cubic lutetium nickel oxide (LuNi2O4) (Fd-3m, no. 227) was studied in r2SCAN+U, where its magnetic moment equals 3.00 μB per formula unit.
Zr5C4N (R-3m) was studied in r2SCAN meta-GGA, where its magnetic moment per formula unit equals 0.00 μB.
triclinic thorium titanium oxide (ThTi7O16) (P1, no. 1) was studied in r2SCANh, where its net moment per formula unit equals 0.00 μB.
Within HSE06 hybrid DFT, orthorhombic potassium lithium oxide (K6Li4O5) (P2221, no. 17) is found to have a M_tot per f.u. of 0.00 μ_B.
orthorhombic FeMnBO4 (Pnma, no. 62) was studied in r2SCAN meta-GGA, where its net moment equals 0.00 μB/formula unit.
hexagonal sodium iridium silicide (Na2IrSi3) (P63/mmc, no. 194) was studied in DFT (PBE), where its magnetic moment per formula unit equals 0.00 μB.
LaZrN2 (P63/mmc) was studied in r2SCAN+rVV10, where its magnetic moment equals 0.00 μB per formula unit.
monoclinic manganese iron niobium oxide (MnFeNb4O12) (P21, no. 4) was studied in r2SCAN+U, where its total spin moment equals 0.00 μB/formula unit.
Within r2SCAN meta-GGA, trigonal TaHfAlSr3O9 (P3m1, no. 156) is found to have a net moment of 0.00 μB/formula unit.
Within DFT (PBEsol), Cs2NaFeH6 (P-3m1) (remark: other calculations of this phase find no net moment) is found to have a total spin moment of 1.0 μB per formula unit.
Within r2SCAN meta-GGA, monoclinic Sc8BaAs5Se5 (P2/m, no. 10) is found to have a magnetic moment of 0.00 μB/formula unit.
orthorhombic CrMnFe2 intermetallic (Immm, no. 71) was studied in r2SCAN meta-GGA, where its total spin moment equals 5.86 μB/formula unit.
Within r2SCAN meta-GGA, Al2MnNi (P4/mmm) is found to have a net moment per formula unit of 2.60 μB.
rhombohedral GaBr3Cl6 (R-3, no. 148) was studied in rev-vdW-DF2, where its total magnetic moment per formula unit equals 0.00 μB.
tetragonal bismuth ruthenium scandium oxide (Bi2RuScO6) (P4/mmm, no. 123) was studied in r2SCAN meta-GGA (remark: another spin order may be lower), where its magnetic moment per formula unit equals 1.30 μB.
Within DFT-LDA, hexagonal PtNi7 intermetallic (P-6m2, no. 187) (remark: another spin order may be lower) is found to have a net magnetic moment of 4.66 μB/formula unit.